FeCo2Pt6 (space group C2/m) / r²SCAN / ħω_p 4.08 eV / √⟨v_F²⟩ 3.67 ×10⁵ m/s / ρ_0 × λ 13.3 ×10⁻¹⁶ Ω m² / minimum plasma frequency 3.95 eV / maximum plasma energy ħω_p 4.18 eV / ρ_0λ along the best axis 12.2 ×10⁻¹⁶ Ω m²
Mg2CuAu4Sn (space group R-3m, #166) / r²SCAN / (ρλ)_max (worst transport axis) 12.1 ×10⁻¹⁶ Ω m²
CuCr2O6 (space group P-1) / r2SCAN+U / convex hull distance ΔE_hull 75 meV/atom / ρ 3.99 g/cm³
Y4As3Te (space group Pm-3m, #221) / r²SCAN / ρ 5.70 g/cm³ / E_compound − E_competing phases 67 meV/atom / E_coh 5.16 eV/atom / density of states at the Fermi energy 0.20 per eV per atom
TiCuZn (space group P63/mmc) / r²SCAN / product of resistivity and electron mean free path along the c direction 8.871 10⁻¹⁶ Ω m²
CsScS2 (space group R-3m, #166) / LDA (remark: doubtful: it includes the strain energy of another functional's geometry) / E_form -1.88 eV/atom
ZnGa3ON3 (space group P1), electrons / r2SCAN + spin-orbit coupling / maximum power factor divided by relaxation time at 300 K 1.7 ×10¹⁰ W/(m K² s) / maximum power factor divided by relaxation time at 600 K 4.8 ×10¹⁰ W/(m K² s) / maximum power factor divided by relaxation time at 900 K 8.6 ×10¹⁰ W/(m K² s)
ScRuAuZn (space group Pmmm, #47) / r²SCAN / reflectance dip wavelength 440 nm / minimum reflectance of the dip 51 %
BaIrGe3 (space group I4mm, #107) / r²SCAN (remark: metallic, and in good metals electrons carry most of the heat) / Wiedemann–Franz electronic thermal conductivity at 300 K 25 W/(m K) / B/G 1.87 / longitudinal wave velocity 4.25 km s⁻¹ / transverse elastic wave velocity v_t 2.37 km s⁻¹ / average elastic wave velocity v_m 2.64 km s⁻¹ / T_Debye 284 K / κ_L,min 0.65 W/(m K)
Mn2CrO4 (space group C2/c, #15) / r2SCAN+U / n(Mn 3d) per atom summed over filled states 5.0 / occupied Mn 3d band center relative to the valence band maximum -3.23 eV / n(Cr 3d) per atom summed over filled states 4.1 / occupied Cr 3d band center relative to the valence band maximum -2.61 eV / n(O 2p) per atom summed over filled states 5.1 / occupied O 2p band center relative to the valence band maximum -4.08 eV
InTa4Te6Se2 (space group Imm2, #44) / r2SCAN+rVV10 shifted to the HSE06 gap / refractive index along the a axis at 589 nm 3.48 / refractive index n_b at 589 nm 3.09 / refractive index n in the crystallographic c direction at λ = 589 nm 3.63
half-Heusler MgCuBi (space group F-43m, #216) / HSE06 + spin-orbit coupling / thermopower of the undoped material at 300 K assuming DOS-proportional scattering -2 μV/K / thermopower of the undoped material at 600 K assuming DOS-proportional scattering -4 μV/K / thermopower of the undoped material at 900 K assuming DOS-proportional scattering -6 μV/K
Sr3PbSe4 (space group Cmcm, #63) / r2SCAN+rVV10 / E_form -1.93 eV/atom
CsKMn2Br6 (space group C2/c, #15) / r2SCAN+U+rVV10 / average spin moment per Mn atom including induced moments 5 μB
ilmenite-type ZnTiO3, under biaxial strain of -1.2% in the (0001) plane / HSE06 / theoretical E_g (direct) 4.796 eV [observed: unstrained ZnTiO3 (R-3): band gap = 3.1 eV]
L21 YAg2In (100) / r²SCAN / surface energy σ 1.21 J/m2
Fe5Si3 (space group Pbam) / r²SCAN / E_form -0.15 eV/atom [observed: Fe5Si3 (P63/mcm): formation enthalpy = -244.8 kJ/mol]
Fe6Co2Al (space group R-3, #148), double counting: fixed, bands: r2scan, kelvin: 600 / r2SCAN+DMFT at 600 K with a fixed double counting, paramagnetic / theoretical paramagnetic-phase band gap from dynamical mean-field theory 0.0 eV / largest long-time local moment (z component, paramagnetic DMFT) 1.80 μB / max. local √⟨m_z²⟩ (DMFT) 2.33 μB
PbSnS3 (space group Pnma) / r2SCAN+rVV10 / average second-order on-site IFC of Pb atoms 65 N/m / average second-order on-site IFC of Sn atoms 168 N/m / average second-order on-site IFC of S atoms 109 N/m
MoNi6Au (space group P4/mmm, #123) / r²SCAN / G-modulus 93.2 GPa / Young's modulus of elasticity 245 GPa / Poisson's ratio σ 0.32 / ρ 11.3 g/cm³ / bulk modulus under hydrostatic loading 222 GPa / universal elastic anisotropy index 0.53
B-type AlP3O9 (space group P21/c), at 600 K / r²SCAN / lattice thermal conductivity 2.0 W/(m K) / lattice contribution to thermal conductivity in the isotopically pure limit 2.0 W/(m K) / lattice thermal conductivity of a polycrystal with 100 nm grains 1.7 W/(m K) / phonon thermal diffusivity D_ph 0.80 mm²/s / constant-volume volumetric heat capacity ρc_v 2.44 MJ/(m³ K) / mode-heat-capacity-weighted average anharmonic linewidth as a percentage of frequency 4.1
Zn3BeSe4 (space group I-42m, #121), V(Se) / DD-RSH-CAM (remark: further charges may be stable) / transition level ε(0/2+) measured from the VBM 1.67 eV / transition level ε(0/2+) measured down from the CBM 1.93 eV / transition level ε(2−/0) measured from the VBM 3.16 eV / transition level ε(2−/0) measured down from the CBM 0.43 eV
La3Ga2Al (space group P4/mmm, #123) / r²SCAN / E_form -0.54 eV/atom
Mg2ZnO3 (space group Immm, #71) / r²SCAN / average volume per atom 9.4 Å3/atom